At the r²SCAN level, Zr₃SiN (space group No. 63) shows a zirconium 4d density of states at the Fermi energy per eV per zirconium atom of 0.60, a silicon 3p density of states at the Fermi energy per eV per silicon atom of 0.14 and a nitrogen 2p density of states at the Fermi energy per eV per nitrogen atom of 0.053.

At the r²SCAN level, Rh₂NiSr₈ (space group No. 2) shows a strontium 4d density of states at the Fermi energy per eV per strontium atom of 0.48, a nickel 3d density of states at the Fermi energy per eV per nickel atom of 0.14 and a rhodium 4d density of states at the Fermi energy per eV per rhodium atom of 0.42.